DFT results

Holes in YBi2O4Cl (P4/mmm) was studied in HSE06 + spin-orbit coupling, where its thermopower at 600 K for a doping level of 1e+18 cm⁻³ equals 659 μV/K, its thermopower at 600 K for a doping level of 1e+19 cm⁻³ equals 461 μV/K, its thermopower at 600 K for a doping level of 1e+20 cm⁻³ equals 268 μV/K and its thermopower at 600 K for a doping level of 1e+21 cm⁻³ equals 115 μV/K.
Within r2SCAN, Ra2CuHgO4 (No. 123) is found to have a Néel temperature T_N of 155 K, a mean-field critical temperature of 346 K, a Weiss temperature θ_W of -313 K, a magnon bandwidth of 498 meV and a spin-wave velocity along the fastest direction of 130 km/s.
Within r2SCAN, Sc2Pd9Ag (No. 123) is found to have an average Bader charge of Sc of 1.67 e, an average Bader charge of Pd of -0.39 e and an average Bader charge of Ag of 0.15 e.
the ZrSi2/β-Ga2O3 (001) contact was studied in r²SCAN with HSE06 band edges (remark: this method failed its lab check), where its electron Schottky barrier equals -0.02 eV and its hole Schottky barrier equals 4.20 eV.
BaCoSi (P4/nmm) was studied in r²SCAN+rVV10, where its volume scaling exponent of the magnetic moment equals -2.35 and its bulk modulus of elasticity equals 28.7 GPa.
Within r²SCAN + spin-orbit coupling, conduction-band electrons in ordered GeTe0.75Se0.25 (No. 160) (remark: The undoped crystal's own electrons and holes change the coefficient by 10 μV/K or more up to 10¹⁸ per cm³ at 300 K, up to 10¹⁹ at 600 K and up to 10²⁰ at 900 K, and the second set's often at heavier doping and lower temperature too. Those values, of which some even have their sign reversed, hang on the gap, and on giving electrons and holes the same relaxation time. r2SCAN usually makes a gap too narrow. HSE06 gives these bands a gap of 0.42 eV) is found to have a peak relaxation-time-normalized power factor at 300 K of 10 ×10¹⁰ W/(m K² s), a peak relaxation-time-normalized power factor at 600 K of 45 ×10¹⁰ W/(m K² s) and a peak relaxation-time-normalized power factor at 900 K of 96 ×10¹⁰ W/(m K² s).
Within r2SCAN, VMn2Ir (No. 225) is found to have a DOS(E_F) of 0.52 per eV per atom.
Within r2SCAN, YAgW2O8(11-1) (No. 12) (terminated by half a layer of O over half a layer of O and Ag) is found to have a tensile surface stress τ averaged over in-plane directions of 1.5 N/m.
IrCu2 (No. 12) was studied in r2SCAN, where its interband contribution to ε_2 at 0.5 eV equals 65, its interband contribution to ε_2 at 0.75 eV equals 63, its interband contribution to ε_2 at 1 eV equals 52, its interband contribution to ε_2 at 1.25 eV equals 37, its interband contribution to ε_2 at 1.5 eV equals 31 and its interband contribution to ε_2 at 2 eV equals 24.
Within r²SCAN+U shifted to the HSE06 gap, KCoO2 (No. 129) is found to have a n_∞ of 1.93, an electronic dielectric constant of 3.73, a real refractive index (589 nm) of 2.01, a static electronic birefringence of 0.172, a double refraction for 589 nm light of 0.187 and a ν_d of 14.
Within HSE06, the (102) surface of MgCd3Te4 (I-42m) (ending in MgCd3Te4 over MgCd3Te4, from the bulk band edges) is found to have a surface electron affinity of 3.92 eV.
Within r²SCAN with HSE06 band edges, an oxygen self-interstitial (O_i) in monoclinic lanthanum orthotantalate (remark: further charges may be stable) is found to have a transition level ε(4+/2+) measured from the VBM of 0.77 eV, a transition level ε(4+/2+) measured down from the CBM of 4.25 eV, a transition level ε(2+/+) measured from the VBM of 0.90 eV, a transition level ε(2+/+) measured down from the CBM of 4.13 eV, a transition level ε(+/0) measured from the VBM of 0.94 eV and a transition level ε(+/0) measured down from the CBM of 4.09 eV.
NiTc2O8 (No. 164) was studied in r²SCAN+U+rVV10, where its formation energy relative to the convex hull equals 0.0 meV per atom and its ρ equals 3.88 g cm⁻³.
rock-salt scandium monosulphide (No. 225) (+1.2% uniaxial strain along [110]) was studied in PBEsol, where its minimum optical phonon frequency ω_min at the Γ point (imaginary modes negative) equals 319.9 1/cm.
SrZn2P2 (No. 164) (at 12 GPa) was studied in LDA, where its hole effective mass (harmonic mean over directions) equals 0.208 mₑ.
Na2MgPuTe4 (No. 10) was studied in r²SCAN+rVV10, where its formation energy relative to the convex hull equals 43 meV per atom, its E_coh per atom equals 3.34 eV/atom, its ρ equals 5.66 g cm⁻³ and its formation energy per atom including spin-orbit coupling equals -1.119 eV/atom.
Ba2SrPbTe2S2 (No. 10) was studied in PBEsol (remark: doubtful), where its CBM effective mass equals 0.45 mₑ.
Within r2SCAN, MoP2 (molybdenum diphosphide) (No. 36) (-1% biaxial strain in the (100) plane) is found to have a V/N of 14.6 A^3/atom.
NiVSbO6 (P-31c) was studied in r²SCAN+U, where its V/N equals 10.7 A^3/atom.
Within r2SCAN, a neutral silicon-site vacancy (VSi) (site 8 of 9) in ordered Ge2.5Si4.5C (No. 6) (32-atom cell, from the pure elements) is found to have a defect formation enthalpy ΔH_f of 1.46 eV.
Within r2SCAN, K2Mo3O10 (C2/c) is found to have a band center of the strongest IR absorption of 699 1/cm, an integrated intensity of the strongest infrared absorption band of 1548 km/mol, a ΣI_IR of 8991 km/mol and a largest ω_LO among the polar modes of 991 1/cm.
InTa3S6 (No. 155) was studied in r²SCAN+rVV10, where its ρ equals 6.79 g cm⁻³, its E_hull (compound itself excluded from the hull) equals 11 meV per atom, its E_coh per atom equals 5.76 eV/atom and its density of states at the Fermi energy equals 0.50 per eV per atom.
Within r²SCAN+U+rVV10, NaMg2MnBr8 (P2/m) is found to have a formation energy relative to the convex hull of 85 meV per atom and a ρ of 3.97 g cm⁻³.
LaZrNi8B2 (No. 191) was studied in r2SCAN, where its intraband plasma frequency equals 3.27 eV, its rms electron group velocity at E_F equals 3.35 ×10⁵ m/s, its interconnect figure of merit ρλ equals 16.6 ×10⁻¹⁶ Ω m², its ħω_p,min equals 2.56 eV, its maximum plasma energy ħω_p equals 4.35 eV and its resistivity–mean free path product along the best axis equals 10.4 ×10⁻¹⁶ Ω m².
In experiments on CaI2 (P-3m1), the density is 3956 kg/m³ (298 K) and the cohesive energy is 224.7 kcal/mol. CaI2 (calcium diiodide) (No. 164) was studied in r²SCAN+rVV10, where its ρ equals 4.05 g cm⁻³, its E_hull (compound itself excluded from the hull) equals -704 meV per atom and its E_coh per atom equals 3.56 eV/atom.
GdRh2Si2 (No. 139) was studied in r2SCAN, where its number of 5d electrons per gadolinium atom in filled states equals 2.2, its E_F-referenced center of mass of the occupied Gd 5d partial DOS equals -2.99 eV, its number of 4f electrons per gadolinium atom in filled states equals 7.1, its E_F-referenced center of mass of the occupied Gd 4f partial DOS equals -5.24 eV, its number of 4d electrons per rhodium atom in filled states equals 8.3 and its E_F-referenced center of mass of the occupied Rh 4d partial DOS equals -3.46 eV.
Within r²SCAN+rVV10, Rb2ZnTe2 (No. 72) is found to have a ΔE(VB1–VB2) of 0.00 eV.
B2 NiSi (Pm-3m) was studied in r2SCAN, where its per-axis rms displacement of Ni atoms from equilibrium at 298 K equals 0.112 Å and its per-axis rms displacement of Si atoms from equilibrium at 298 K equals 0.099 Å.
CdI2-type VCl2 (P-3m1) was studied in vdW-DF2, where its calculated E_g (direct) equals 1.63 eV.
Within LDA, neutral gold on the germanium site (AuGe) in CaAu2GaGe (No. 129) (30-atom cell) is found to have a DOS within ~0.4 eV of E_F of 0.413 states/eV per atom.
Within r²SCAN+rVV10, ordered In0.5Al0.5Se (No. 15) is found to have a C11 of 57.4 GPa, a C12 of 12.5 GPa, a C13 of 23.7 GPa, a C22 of 34.5 GPa, a C23 of 14.3 GPa and a C33 of 55.5 GPa.
Within r²SCAN+rVV10, Sr2PtSbN (No. 123) is found to have a DOS(E_F) of 0.26 per eV per atom.